Simulation summary

crystal, symmetry, case, method, remark, result, observed
Sr3Al3Ge2SbO14, P321, Li-on-Sr substitution, r²SCAN with HSE06 band edges, further charges may be stable, no-phonon line energy for electron trapping by the defect in charge state 0 3.76 eV; reorganisation energy λ for electron capture by a centre of charge 0 1.24 eV; average phonon energy ⟨ħω⟩ for electron trapping at a defect of charge 0 60 meV; lower-bound estimate of the Huang–Rhys parameter S for electron trapping in charge state 0 20.6; configuration-coordinate crossing-point barrier for electron capture by the 0 charge state 1.28 eV; luminescence peak if a centre of charge 0 captures an electron radiatively 2.52 eV, -
BaNi(SeO4)2, R-3, -, r²SCAN+U, -, ρ_calc 4.90 g/cc; ΔE vs. competing phases 21 meV/atom, -
TaPt2Ni, I4/mmm, +1% uniaxial strain along [001], PBEsol, -, "near-Fermi-level density of states (DOS, window half-width ≈ 0.2 eV) 0.412 states/eV per atom; mean Fermi velocity ⟨v_F⟩ 4.979 10⁵ m/s; strain energy per atom 1.176 meV/atom; applied uniaxial stress (σ > 0 for tension) 2.698 GPa", -
Pt2AgIn2, P4/mbm, -, r2SCAN, -, shear modulus G 34.1 GPa; Young's modulus (Y) 94.4 GPa; negative ratio of transverse to axial strain 0.38; ρ_calc 13 g/cc; modulus of hydrostatic compression 134 GPa; Ranganathan–Ostoja-Starzewski anisotropy index 2.5, -
Sc5As4Se, Immm, -, r2SCAN, -, plasma frequency ω_p 3.3 eV; Fermi-surface rms of the electron group velocity 0.65 ×10⁶ m/s; N_↑(E_F) + N_↓(E_F) 0.21 per eV per atom; electron–phonon coupling constant λ 0.15; electron–phonon transport coupling constant λ_tr 0.18; energy below which phonons contribute 50% of the transport coupling constant λ_tr 28 meV, -
La3FeC4, C2/m, -, r2SCAN, -, 5d orbital population per La atom (occupied states) 2.0; occupied La 5d band centre relative to E_F -2.55 eV; 4f orbital population per La atom (occupied states) 0.2; occupied La 4f band centre relative to E_F -1.96 eV; 3d orbital population per Fe atom (occupied states) 6.8; occupied Fe 3d band centre relative to E_F -1.87 eV, -
Ba2MnTeO6, P4/mmm, -, PBEsol, -, heat of formation -2.1 eV per atom, -
CdTe, -, "+1.6% uniaxial strain along [110], other dimensions held", PBEsol+D3, -, strain energy per atom 1.691 meV/atom; applied uniaxial stress (σ > 0 for tension) 1.004 GPa, -
C34H30O8, P-1, -, r²SCAN+rVV10, -, E_above_hull 224 meV/atom; cohesive energy (E_coh) 5.12 eV per atom; ρ_calc 1.38 g/cc, -
amorphous La16.6Hf13Si6.5O63.9, -, -, r²SCAN+rVV10, a learned potential made the glass; this method failed its lab check; its conductivities tend to be low, AF thermal conductivity at 100 K 0.378 W m-1 K-1; AF thermal conductivity at 150 K 0.502 W m-1 K-1; AF thermal conductivity at 200 K 0.589 W m-1 K-1; AF thermal conductivity at 250 K 0.650 W m-1 K-1; AF thermal conductivity at 400 K 0.743 W m-1 K-1; AF thermal conductivity at 500 K 0.771 W m-1 K-1, -
W3MoTe4Se4, P3m1, -, r²SCAN shifted to the HSE06 gap + spin-orbit coupling, -, refractive index for 589 nm light polarised normal to the c axis 4.55; c-axis refractive index at 589 nm 3.60, -
LaCu4As2, P4_2/mnm, -, r2SCAN, -, V/N 16 Å^3/atom, -
Sr2CaO3, Fddd, at 600 K, r2SCAN, -, κ_L along a in a single 100 nm grain 2.3 W m-1 K-1; b-axis lattice thermal conductivity of a single 100 nm grain 2.2 W m-1 K-1; c-axis lattice thermal conductivity of a single 100 nm grain 2.0 W m-1 K-1, -
cubic perovskite PbZrO3, -, -, r2SCAN, -, m*_DOS (electrons) 0.64 m0; conduction band effective density of states N_c at 300 K 1.3e+19 per cm³; energy difference between the first and second conduction bands 1.34 eV; hole effective mass m_h* 1.7 m0; valence band DOS mass 8.3 m0; effective density of states in the valence band at 300 K 6e+20 per cm³, -
Pd2B, Pnnm, -, r2SCAN, -, ρ_calc 9.76 g/cc; ΔE vs. competing phases -32 meV/atom; cohesive energy (E_coh) 5.07 eV per atom; total density of states (TDOS) at E_F 0.26 per eV per atom, "density 9.93 g/cm³ (orthorhombic, theoretical density from lattice)"
SrO(100) on top of MnF2(100), -, -, r²SCAN+rVV10 with HSE06 band edges, -, valence band offset (film relative to the substrate) 1.18 eV; conduction band offset (film relative to the substrate) 1.14 eV, -
Y5Te6, C2/m, -, r²SCAN+rVV10, "metallic, and in good metals electrons carry most of the heat", K/μ 1.63; longitudinal sound velocity 4.02 km/s; transverse wave speed c_T 2.34 km/s; mean sound velocity v_m 2.59 km/s; Debye temperature 246 K; amorphous limit of the lattice thermal conductivity 0.49 W m-1 K-1, -
LiClO2, P42/ncm, -, r²SCAN+rVV10, -, slope of E_g versus pressure -21.6 meV/GPa; calculated band gap volume deformation potential 0.50 eV; calculated V(∂E_g^dir/∂V) 0.50 eV; modulus of hydrostatic compression 23.2 GPa, -
Li2BaTiSe4, I-42m, -, r²SCAN+rVV10, -, E_above_hull 34 meV/atom; cohesive energy (E_coh) 4.26 eV per atom; ρ_calc 4.13 g/cc, -
Ti4In2BN, P-3m1, -, r2SCAN, -, average atomic basin volume of titanium from Bader analysis 10.6 Å^3; average atomic basin volume of indium from Bader analysis 26.1 Å^3; average atomic basin volume of boron from Bader analysis 14.9 Å^3; average atomic basin volume of nitrogen from Bader analysis 12.4 Å^3, -
TaNiPdPt, I-4m2, -, r2SCAN, -, density of states at the Fermi energy including spin-orbit interaction 0.38 per eV per atom, -
ordered K0.25Na0.75H, I4/mmm, -, r2SCAN, -, CBM effective mass 0.51 m0, -
KNaTeBr6, P312, -, HSE06, -, calculated electronic band gap 3.2 eV, -
ScH2I3, P6_3/mmc, -, r²SCAN+rVV10, -, minimum H–H interatomic distance 0.75 Å; minimum scandium–iodine bond distance d_min 2.88 Å, -
KBaYSi2O7, P21/c, Zr on Y's site, r²SCAN with HSE06 band edges, -, zero-phonon line (ZPL) for hole capture at q = 0 5.66 eV; average phonon energy ⟨ħω⟩ for hole trapping at a defect of charge 0 76 meV; vertical emission energy for radiative hole capture by the 0 state 4.36 eV, -
CsVO2(SeO3), P21, "(100) surface, ending in O over O and Se, from the bulk band edges", HSE06, -, surface ionization potential (IP) 7.6 eV, -
Nd2Rh3Al9 (001), Cmcm, -, r2SCAN, -, surface formation energy 1.6 J/m^2, -
YAgSe2, C2/m, "+1% biaxial strain in the (010) plane, other dimensions held", r2SCAN, -, strain energy per atom 1.573 meV/atom; mean in-plane stress (negative in compression) 0.947 GPa, -
BaAg5(0001)/CuAu3(111), -, -, r²SCAN+rVV10, -, work per unit area to separate the interface into two free surfaces 2.36 J/m^2; smallest cross-interface atomic separation 2.79 Å; contact potential difference Φ(film) − Φ(substrate) -0.949 eV, -
AlPS4, P-42c, -, r²SCAN+rVV10, -, electric field gradient (EFG) V_zz at aluminum nuclei -1.28 ×10²¹ V/m²; asymmetry parameter η of the Al EFG tensor 0.09; abs(C_Q) for Al 4.54 MHz; highest-frequency Al NQR line 1.36 MHz; electric field gradient (EFG) V_zz at phosphorus nuclei -0.28 ×10²¹ V/m²; asymmetry parameter η of the P EFG tensor 0.93, -
Ca3TiTa3N8, R-3m, -, r2SCAN, -, V/N 12 Å^3/atom, -
AgCuPu2O8, P-1, -, HSE06, -, calculated electronic band gap 1.8 eV, -